With r²SCAN, we obtain for ZnCo₂Nb (#225) a bare intraband plasma frequency ħω_p of 3.66 eV, a position of the lowest plasmon resonance of 16.10 eV, a solar absorptivity of the opaque material of 45 %, a light transmittance τ_v of a 10 nm layer of 14 % and an avg. Im ε_inter for λ from 800 to 2500 nm of 19. With r²SCAN, we obtain for Pa₂ThO₆ (#164) a bare intraband plasma frequency ħω_p of 1.46 eV, a minimum Drude plasma frequency over polarization directions of 0.38 eV, a position of the lowest plasmon resonance of 12.32 eV, a solar absorptivity of the opaque material of 76 %, a light transmittance τ_v of a 10 nm layer of 91 % and a width of the photon-energy range with hyperbolic dispersion of 0.00 eV. With r²SCAN, we obtain for BaCaCuGe2Si (Fmmm) a bare intraband plasma frequency ħω_p of 1.82 eV, a minimum Drude plasma frequency over polarization directions of 1.40 eV, a position of the lowest plasmon resonance of 12.27 eV, a solar absorptivity of the opaque material of 58 %, a light transmittance τ_v of a 10 nm layer of 27 % and a width of the photon-energy range with hyperbolic dispersion of 0.00 eV. Calculations on IrRh₂Mg₆ (#164) with r²SCAN yield a bare intraband plasma frequency ħω_p of 4.84 eV, a minimum Drude plasma frequency over polarization directions of 4.03 eV, a position of the lowest plasmon resonance of 14.64 eV, a plasmonic figure of merit −ε′/ε″ at 633 nm of 0.45, a solar absorptivity of the opaque material of 39 % and a light transmittance τ_v of a 10 nm layer of 32 %. With r²SCAN, we obtain for BiRuSc₂ (#123) a bare intraband plasma frequency ħω_p of 4.90 eV, a minimum Drude plasma frequency over polarization directions of 3.18 eV, a position of the lowest plasmon resonance of 12.48 eV, a plasmonic figure of merit −ε′/ε″ at 633 nm of 0.04, a solar absorptivity of the opaque material of 41 % and a light transmittance τ_v of a 10 nm layer of 23 %. Calculations on La12GaSi5 (Immm) with r²SCAN yield a bare intraband plasma frequency ħω_p of 1.55 eV, a minimum Drude plasma frequency over polarization directions of 1.36 eV, a position of the lowest plasmon resonance of 12.21 eV, a plasmonic figure of merit −ε′/ε″ at 633 nm of 0.13, a solar absorptivity of the opaque material of 42 % and a light transmittance τ_v of a 10 nm layer of 23 %. Calculations on Ni₁₂TaHf₃ (#123) with r²SCAN yield a bare intraband plasma frequency ħω_p of 2.11 eV, a minimum Drude plasma frequency over polarization directions of 1.60 eV, a position of the lowest plasmon resonance of 16.02 eV, a solar absorptivity of the opaque material of 42 %, a light transmittance τ_v of a 10 nm layer of 10 % and a width of the photon-energy range with hyperbolic dispersion of 0.00 eV. With r²SCAN, we obtain for Ir₄CaSi₂ (#136) a bare intraband plasma frequency ħω_p of 3.33 eV, a minimum Drude plasma frequency over polarization directions of 2.85 eV, a position of the lowest plasmon resonance of 16.48 eV, a solar absorptivity of the opaque material of 47 %, a light transmittance τ_v of a 10 nm layer of 21 % and a width of the photon-energy range with hyperbolic dispersion of 0.00 eV. With r²SCAN, we obtain for Ni₂Hf₂Mg₃ (#65) a bare intraband plasma frequency ħω_p of 4.14 eV, a minimum Drude plasma frequency over polarization directions of 2.79 eV, a position of the lowest plasmon resonance of 13.79 eV, a plasmonic figure of merit −ε′/ε″ at 633 nm of 0.37, a solar absorptivity of the opaque material of 36 % and a light transmittance τ_v of a 10 nm layer of 26 %. Calculations on Al₃MgGe₃ (#148) with r²SCAN yield a bare intraband plasma frequency ħω_p of 3.66 eV, a minimum Drude plasma frequency over polarization directions of 3.50 eV, a position of the lowest plasmon resonance of 15.26 eV, a solar absorptivity of the opaque material of 56 %, a light transmittance τ_v of a 10 nm layer of 30 % and a width of the photon-energy range with hyperbolic dispersion of 0.00 eV. Calculations on AlY₃Si₃ (#63) with r²SCAN yield a bare intraband plasma frequency ħω_p of 3.00 eV, a minimum Drude plasma frequency over polarization directions of 2.65 eV, a position of the lowest plasmon resonance of 15.18 eV, a solar absorptivity of the opaque material of 50 %, a light transmittance τ_v of a 10 nm layer of 27 % and a width of the photon-energy range with hyperbolic dispersion of 0.00 eV. Calculations on SrMg4Au5 (P4/mmm) with r²SCAN yield a bare intraband plasma frequency ħω_p of 6.94 eV, a minimum Drude plasma frequency over polarization directions of 4.76 eV, a plasmonic figure of merit −ε′/ε″ at 633 nm of 0.71, a solar absorptivity of the opaque material of 20 %, a light transmittance τ_v of a 10 nm layer of 22 % and a width of the photon-energy range with hyperbolic dispersion of 0.00 eV. Calculations on Al₂Ag₁₀La (#69) with r²SCAN yield a bare intraband plasma frequency ħω_p of 4.44 eV, a minimum Drude plasma frequency over polarization directions of 3.91 eV, a position of the lowest plasmon resonance of 8.17 eV, a plasmonic figure of merit −ε′/ε″ at 633 nm of 1.1, a solar absorptivity of the opaque material of 26 % and a light transmittance τ_v of a 10 nm layer of 32 %. With r²SCAN, we obtain for SrMgAu10 (Pmmm) a bare intraband plasma frequency ħω_p of 5.38 eV, a minimum Drude plasma frequency over polarization directions of 4.47 eV, a plasmonic figure of merit −ε′/ε″ at 633 nm of 0.69, a solar absorptivity of the opaque material of 31 %, a light transmittance τ_v of a 10 nm layer of 38 % and a width of the photon-energy range with hyperbolic dispersion of 0.00 eV. Calculations on MoZrP (#189) with r²SCAN yield a bare intraband plasma frequency ħω_p of 2.41 eV, a minimum Drude plasma frequency over polarization directions of 2.02 eV, a position of the lowest plasmon resonance of 21.10 eV, a solar absorptivity of the opaque material of 48 %, a light transmittance τ_v of a 10 nm layer of 15 % and a width of the photon-energy range with hyperbolic dispersion of 0.00 eV. With r²SCAN, we obtain for In₃Zn₁₁ (#71) a bare intraband plasma frequency ħω_p of 8.70 eV, a minimum Drude plasma frequency over polarization directions of 8.31 eV, a position of the lowest plasmon resonance of 11.66 eV, a plasmonic figure of merit −ε′/ε″ at 633 nm of 2.6, a solar absorptivity of the opaque material of 10 % and a light transmittance τ_v of a 10 nm layer of 14 %. Calculations on Sn₄InAu₃Ba₂ (#115) with r²SCAN yield a bare intraband plasma frequency ħω_p of 4.09 eV, a minimum Drude plasma frequency over polarization directions of 2.57 eV, a position of the lowest plasmon resonance of 11.20 eV, a plasmonic figure of merit −ε′/ε″ at 633 nm of 0.02, a solar absorptivity of the opaque material of 42 % and a light transmittance τ_v of a 10 nm layer of 25 %. Calculations on NiVAs₂ (#62) with r²SCAN yield a bare intraband plasma frequency ħω_p of 2.66 eV, a minimum Drude plasma frequency over polarization directions of 2.20 eV, a position of the lowest plasmon resonance of 20.87 eV, a solar absorptivity of the opaque material of 47 %, a light transmittance τ_v of a 10 nm layer of 22 % and a width of the photon-energy range with hyperbolic dispersion of 0.00 eV. With r²SCAN, we obtain for Zn₆Ag₅Mg (#71) a bare intraband plasma frequency ħω_p of 8.18 eV, a minimum Drude plasma frequency over polarization directions of 8.02 eV, a position of the lowest plasmon resonance of 10.34 eV, a plasmonic figure of merit −ε′/ε″ at 633 nm of 0.99, a solar absorptivity of the opaque material of 19 % and a light transmittance τ_v of a 10 nm layer of 23 %. With r²SCAN, we obtain for Al₅Mg₂Y (#139) a bare intraband plasma frequency ħω_p of 5.59 eV, a minimum Drude plasma frequency over polarization directions of 5.50 eV, a position of the lowest plasmon resonance of 14.29 eV, a plasmonic figure of merit −ε′/ε″ at 633 nm of 0.29, a solar absorptivity of the opaque material of 28 % and a light transmittance τ_v of a 10 nm layer of 12 %. Calculations on Ni₂HfMg (#123) with r²SCAN yield a bare intraband plasma frequency ħω_p of 5.82 eV, a minimum Drude plasma frequency over polarization directions of 5.72 eV, a position of the lowest plasmon resonance of 12.66 eV, a plasmonic figure of merit −ε′/ε″ at 633 nm of 0.02, a solar absorptivity of the opaque material of 41 % and a light transmittance τ_v of a 10 nm layer of 38 %. Calculations on Sr3Cu4Sb4 (Immm) with r²SCAN yield a bare intraband plasma frequency ħω_p of 2.30 eV, a minimum Drude plasma frequency over polarization directions of 0.70 eV, a position of the lowest plasmon resonance of 13.00 eV, a solar absorptivity of the opaque material of 57 %, a light transmittance τ_v of a 10 nm layer of 23 % and a width of the photon-energy range with hyperbolic dispersion of 0.33 eV. With r²SCAN, we obtain for Al₁₂Ga₆Ag (#148) a bare intraband plasma frequency ħω_p of 6.50 eV, a minimum Drude plasma frequency over polarization directions of 6.10 eV, a position of the lowest plasmon resonance of 14.72 eV, a plasmonic figure of merit −ε′/ε″ at 633 nm of 1.8, a solar absorptivity of the opaque material of 12 % and a light transmittance τ_v of a 10 nm layer of 9 %. Calculations on PtMgBaGe₂ (#119) with r²SCAN yield a bare intraband plasma frequency ħω_p of 4.13 eV, a minimum Drude plasma frequency over polarization directions of 3.83 eV, a position of the lowest plasmon resonance of 12.48 eV, a solar absorptivity of the opaque material of 50 %, a light transmittance τ_v of a 10 nm layer of 28 % and a width of the photon-energy range with hyperbolic dispersion of 0.00 eV. With r²SCAN, we obtain for AgNiLa₂C (#123) a bare intraband plasma frequency ħω_p of 4.15 eV, a minimum Drude plasma frequency over polarization directions of 3.48 eV, a position of the lowest plasmon resonance of 9.42 eV, a plasmonic figure of merit −ε′/ε″ at 633 nm of 0.00, a solar absorptivity of the opaque material of 45 % and a light transmittance τ_v of a 10 nm layer of 31 %. With r²SCAN, we obtain for PdY₂Ge₃ (#25) a bare intraband plasma frequency ħω_p of 3.81 eV, a minimum Drude plasma frequency over polarization directions of 3.12 eV, a position of the lowest plasmon resonance of 14.96 eV, a solar absorptivity of the opaque material of 46 %, a light transmittance τ_v of a 10 nm layer of 25 % and a width of the photon-energy range with hyperbolic dispersion of 0.00 eV. With r²SCAN, we obtain for Au₂PdMg₃La₃ (#189) a bare intraband plasma frequency ħω_p of 3.58 eV, a minimum Drude plasma frequency over polarization directions of 3.36 eV, a position of the lowest plasmon resonance of 11.24 eV, a plasmonic figure of merit −ε′/ε″ at 633 nm of 0.49, a solar absorptivity of the opaque material of 37 % and a light transmittance τ_v of a 10 nm layer of 33 %. Calculations on Ti5C4O (R-3m) with r²SCAN yield a bare intraband plasma frequency ħω_p of 3.84 eV, a minimum Drude plasma frequency over polarization directions of 3.57 eV, a position of the lowest plasmon resonance of 12.11 eV, a solar absorptivity of the opaque material of 51 %, a light transmittance τ_v of a 10 nm layer of 28 % and a width of the photon-energy range with hyperbolic dispersion of 0.00 eV. Calculations on Zr4TiRu5 (P4/mmm) with r²SCAN yield a bare intraband plasma frequency ħω_p of 4.58 eV, a minimum Drude plasma frequency over polarization directions of 4.37 eV, a position of the lowest plasmon resonance of 11.71 eV, a solar absorptivity of the opaque material of 44 %, a light transmittance τ_v of a 10 nm layer of 18 % and a width of the photon-energy range with hyperbolic dispersion of 0.00 eV. With r²SCAN, we obtain for AlRhPt₂ (#69) a bare intraband plasma frequency ħω_p of 3.64 eV, a minimum Drude plasma frequency over polarization directions of 3.40 eV, a position of the lowest plasmon resonance of 18.67 eV, a solar absorptivity of the opaque material of 36 %, a light transmittance τ_v of a 10 nm layer of 15 % and a width of the photon-energy range with hyperbolic dispersion of 0.00 eV. With r²SCAN, we obtain for Ti₅Ge₃C (#193) a bare intraband plasma frequency ħω_p of 2.65 eV, a minimum Drude plasma frequency over polarization directions of 2.24 eV, a position of the lowest plasmon resonance of 18.56 eV, a solar absorptivity of the opaque material of 48 %, a light transmittance τ_v of a 10 nm layer of 21 % and a width of the photon-energy range with hyperbolic dispersion of 0.00 eV. Calculations on Au₃AgCa (#63) with r²SCAN yield a bare intraband plasma frequency ħω_p of 4.65 eV, a minimum Drude plasma frequency over polarization directions of 4.46 eV, a plasmonic figure of merit −ε′/ε″ at 633 nm of 0.89, a solar absorptivity of the opaque material of 34 %, a light transmittance τ_v of a 10 nm layer of 38 % and a width of the photon-energy range with hyperbolic dispersion of 0.00 eV.